First-principles data

Mg₂V₂O₇ (space group P1̄, no. 2), H interstitial defect, Δμ at the growth limit of lowest defect ΔHf; r2SCAN with HSE06 band edges (remark: further charges may be stable); defect formation energy at mid-gap: -0.26 eV
Cd₃SiO₅ (space group P4/nmm, no. 129), O self-interstitial, Δμ at the growth limit of lowest defect ΔHf; r2SCAN with HSE06 band edges; defect formation energy at mid-gap: 1.67 eV
Ba₂P₂S₆ (space group P2₁/c, no. 14), N-for-S substitution, crystallographic site 4e at (0.14, 0.21, 0.96), synthesis conditions most favoring the defect; r2SCAN+rVV10 with HSE06 band edges; defect formation energy at mid-gap: 1.59 eV
Cs2GeCl6 (space group Fm-3m), Ga on Ge's site, in the growth that favours it most; r2SCAN+rVV10 with HSE06 band edges; defect formation energy at mid-gap: 1.30 eV